Within r2SCAN+rVV10, KMnPuS3 [Cmcm] is found to have a splitting between the top valence band and the next same-spin band of 0.00 eV.
Within r2SCAN+U, Na3FeSiO4(CO3) [P21/m] is found to have a splitting between the top valence band and the next same-spin band of 0.00 eV.
Within r²SCAN, KSeF6 [R-3m] is found to have a splitting between the top valence band and the next same-spin band of 0.00 eV.
Within r²SCAN, CoCr2Se4 [C2/m] is found to have a splitting between the top valence band and the next same-spin band of 0.00 eV.
Within r2SCAN+U, Sr2LaFe3O9 [P-3m1] is found to have a splitting between the top valence band and the next same-spin band of 0.00 eV.
Within r2SCAN+U, CrNbF6 [I4/mmm] is found to have a splitting between the top valence band and the next same-spin band of 0.43 eV.
Heusler compound Ru2CrSi was studied in r²SCAN, where its splitting between the top valence band and the next same-spin band equals 0.07 eV.